Q: What does DFT-PBEsol give for Y6RuSb2 (space group P-62m, no. 189)?
A: The density of states within about 0.4 eV of the Fermi level is 1.022 states/eV per atom.

Q: What does DFT-PBEsol give for LaZn3O4 (space group Pm-3n)?
A: The density of states within about 0.4 eV of the Fermi level is 0.170 states/eV per atom, the shear modulus (Hill average) is 45.72 GPa, the Young's modulus (Hill average) is 123.8 GPa, the elastic constant C11 is 253.3 GPa, the elastic constant C12 is 84.18 GPa and the elastic constant C44 is 29.51 GPa.

Task: estimate the HSEsol result for the neutral Ti_Zr defect (next to 1 Ge and 4 Si) in ordered ZrTiGe0.5Si0.5 (space group P4mm, no. 99) (24-atom simulation cell).
Answer: density of states within about 0.4 eV of the Fermi level 0.640 states/eV per atom

Task: estimate the DFT (r2SCAN) result for Hf3TaV2 (space group P4mm).
Answer: density of states within about 0.4 eV of the Fermi level 1.223 states/eV per atom, highest zone-centre vibration of the computed cell 270.0 cm⁻¹ and energy of mixing from Ta2V and Hf2V in the P4/nmm structure 57.74 meV/atom

Q: What does DFT-PBEsol give for K3NiO2 (space group P4_2/mnm, no. 136) (remark: doubtful: the average over energy may be far from the value at the Fermi level itself, and can even change the other way)?
A: The density of states within about 0.4 eV of the Fermi level is 0.471 states/eV per atom.

Q: What does hybrid DFT (HSE06) give for the neutral Va_N defect in ZrMo2N3 (space group P6_3/mcm, no. 193) (36-atom simulation cell)?
A: The density of states within about 0.4 eV of the Fermi level is 0.367 states/eV per atom.

Q: What does WC give for the Pb_In defect in SrAu2In (space group R-3m, no. 166) (substitution level 1/8)?
A: The density of states within about 0.4 eV of the Fermi level is 0.456 states/eV per atom.

Task: estimate the vdW-DF result for Ti3PtSi4 (space group Pm, no. 6).
Answer: density of states within about 0.4 eV of the Fermi level 0.612 states/eV per atom

Task: estimate the DFT (r2SCAN) result for Ti2NbCo8Al (space group Fmmm) (+2% biaxial strain in the (001) plane, other dimensions held).
Answer: density of states within about 0.4 eV of the Fermi level 0.930 states/eV per atom, energy relative to the unstrained cell 14.19 meV/atom and mean in-plane stress, positive in tension 9.230 GPa

Q: What does DFT-PBEsol give for the Zr_Hf defect in HfRhCuAl (space group F-43m, no. 216) (substitution level 1/8)?
A: The density of states within about 0.4 eV of the Fermi level is 0.576 states/eV per atom.

Task: estimate the HISS result for Ti2PSb (space group P63/mmc).
Answer: density of states within about 0.4 eV of the Fermi level 0.302 states/eV per atom

Task: estimate the MS0 result for LaAgAuSi2 (space group F222, no. 22).
Answer: density of states within about 0.4 eV of the Fermi level 0.239 states/eV per atom and energy of mixing from LaAg2Si2 and LaAu2Si2 in the I4/mmm structure -12.40 meV/atom

Task: estimate the OFR2 result for the W_Nb defect in Heusler NbRu2Al (substitution level 1/8).
Answer: density of states within about 0.4 eV of the Fermi level 0.266 states/eV per atom

Q: What does HSE03 give for ScNbSi (space group P4/nmm, no. 129)?
A: The density of states within about 0.4 eV of the Fermi level is 0.663 states/eV per atom.

Q: What does optB88-vdW give for Nb2MoSi (space group P4_2/mmc, no. 131)?
A: The density of states within about 0.4 eV of the Fermi level is 0.697 states/eV per atom.

Task: estimate the AM05 result for Zr8SiC3 (space group R-3m, no. 166) (at 8 gigapascals).
Answer: density of states within about 0.4 eV of the Fermi level 0.562 states/eV per atom

Q: What does AM05 give for MnFe6Al5 (space group Cmmm, no. 65)?
A: The density of states within about 0.4 eV of the Fermi level is 1.226 states/eV per atom, the spin polarisation near the Fermi level is -14.46 % and the largest spin moment on one atom is 1.765 μB.

Q: What does hybrid DFT (HSE06) give for Co6NiTa2Sn2 (space group P3m1, no. 156)?
A: The density of states within about 0.4 eV of the Fermi level is 0.587 states/eV per atom.

Task: estimate the hybrid DFT (HSE06) result for the Fe_Ru defect in RuAl6 (space group Cmcm, no. 63) (substitution level 1/4).
Answer: density of states within about 0.4 eV of the Fermi level 0.229 states/eV per atom

Q: What does DFT-PBEsol give for the Re_Mo defect (next to 2 Mo and 6 Ta) in TaMo2 (space group P-3m1, no. 164) (substitution level 1/24)?
A: The density of states within about 0.4 eV of the Fermi level is 0.542 states/eV per atom.

Q: What does DFT-PBEsol give for the C_N defect in Ba3FeN3 (space group P6_3/m, no. 176) (substitution level 1/12)?
A: The density of states within about 0.4 eV of the Fermi level is 0.381 states/eV per atom, the spin polarisation near the Fermi level is 2.49 %, the net spin moment of the cell is 0.973 μB and the largest spin moment on one atom is 1.338 μB.

Q: What does r²SCAN+SOC give for Cu2GeSeTe2 (space group Cm, no. 8)?
A: The density of states within about 0.4 eV of the Fermi level is 0.250 states/eV per atom.

Task: estimate the DFT (r2SCAN) result for half-Heusler MnPtSn (space group F-43m).
Answer: density of states within about 0.4 eV of the Fermi level 0.525 states/eV per atom, spin polarisation near the Fermi level -18.48 %, shear modulus (Hill average) 31.74 GPa, Young's modulus (Hill average) 87.20 GPa, elastic constant C11 150.0 GPa and elastic constant C12 97.67 GPa

Task: estimate the r²SCAN+rVV10 result for the Au_Pd defect (site 2 of 2) in HfFePd6 (space group P6_3/mmc, no. 194) (substitution level 1/24).
Answer: density of states within about 0.4 eV of the Fermi level 0.441 states/eV per atom, spin polarisation near the Fermi level -28.22 %, net spin moment of the cell 17.06 μB and largest spin moment on one atom 3.675 μB